Computed values

## calcium mercury oxide CaHgO2 [R-3m, No. 166]
r²SCAN+rVV10 results
me*: 0.65 m₀

## scandium indium nitride ScInN2 [R3m, No. 160]
DFT (PBEsol) results
me*: 0.20 m₀

## Ba2CuO2I [R-3m]
DFT-LDA results
me*: 0.84 m₀

## Na2O [Fm-3m]
PBEsol+SOC results
me*: 0.32 m₀

## B2AsSb [R3m, No. 160], at 8 GPa
WC results
me*: 0.30 m₀

## 1T-hafnium(IV) sulfide [P-3m1, No. 164], two-dimensional (2D) nanosheet, 2 layers
r2SCAN meta-GGA results
me*: 0.47 m₀

## rutile germanium(IV) oxide [P42/mnm, No. 136], at 1.5 GPa
DFT (PBEsol) results
me*: 0.24 m₀

## Cd2SSe [P-4m2, No. 115], -2.4% biaxial strain in the (001) plane
WC results
me*: 0.07 m₀